Computed values

1. Tb2FeSi2 in C2/m: DFT (r2SCAN) distance to the convex hull 28 meV atom⁻¹, density of states at the Fermi level 0.45 per eV per atom, bare electronic specific heat coefficient γ 5.30 mJ/(mol K²), crystal density 7.30 g/cm3, total magnetic moment without the 4f contribution 0.00 μB per formula unit